Calculations on La2Pd2PBiO2 (space group P4mm) with optPBE-vdW yield a unit cell volume (Z = 1) of 161.0 Å³ and a volume per atom of 20.12 Å³.
With PET-MAD-S 1.6+D3(BJ) (machine-learned potential), we obtain for FrInO2 (space group I-42d) a unit cell volume (16 atoms) of 344.7 Å³ and a volume per atom of 21.54 Å³.
With r²SCAN, we obtain for Ca2LuTaO6 (space group Pc) a unit cell volume (20 atoms) of 258.8 Å³ and a volume per atom of 12.94 Å³.
Calculations on C14H15NO2 (space group Aea2) with r²SCAN+rVV10 yield a unit cell volume (Z = 4) of 1133 Å³.
With r²SCAN+rVV10, we obtain for RbSiF5 (space group C2) a unit cell volume (28 atoms) of 502.0 Å³.
Calculations on VW3 (space group Cmmm) with GGA-PBEsol yield a unit cell volume of 120.3 Å³ and a number of formula units Z of 2.
With GGA-PBEsol, we obtain for NbNi2Si2 (space group I4/mmm) a unit cell volume (Z = 2) of 126.6 Å³.
Calculations on YCu5Sb (space group P4/mmm) with SevenNet-0 (machine-learned potential) yield a unit cell volume (7 atoms) of 121.2 Å³.
With PET-OMAD-S (machine-learned potential), we obtain for TiBi (space group P213) a unit cell volume of 168.0 Å³, a number of atoms in the cell of 8 and a volume per atom of 21.00 Å³.
Calculations on KYS2 (space group P-3m1) with SCAN yield a unit cell volume (Z = 1) of 104.1 Å³.
With r²SCAN, we obtain for YAgAs (space group P-6m2) a unit cell volume (3 atoms) of 64.46 Å³.
Calculations on IrF4 (space group Fdd2) with GGA-PBEsol yield a unit cell volume (40 atoms) of 523.0 Å³.
Calculations on VOF (space group Fddd) with GGA-PBE yield a unit cell volume of 499.2 Å³, a number of atoms in the cell of 48 and a volume per atom of 10.40 Å³.
With r²SCAN, we obtain for Y3Ir3Si (space group C2/m) a unit cell volume (Z = 4) of 569.0 Å³.
With GGA-PBEsol, we obtain for MgCdO2 (space group P4/mmm) a unit cell volume of 46.59 Å³, a number of atoms in the cell of 4 and a volume per atom of 11.65 Å³.
With r²SCAN, we obtain for LaRuSi3 (space group Fmm2) a unit cell volume of 362.6 Å³, a number of formula units Z of 4 and a volume per atom of 18.13 Å³.